Calculated properties

Within r2SCAN+SOC, W4MoC5 (space group Amm2) is found to have a volume of the unit cell (20 atoms) of 207.9 Å³. GaAl3PSb3 (space group R3m) was studied in HSE06, where its cell volume V (hexagonal axes, 24 atoms) equals 649.4 Å³ and its volume per atom equals 27.06 Å³. Y3InO (space group Pm-3m) was studied in r2SCAN, where its volume of the conventional unit cell (5 atoms) equals 108.6 Å³. Within BLYP, MgCd4S2Se3 (space group R3m) is found to have a conventional cell volume (hexagonal axes) of 879.5 Å³ and a number of formula units Z of 3.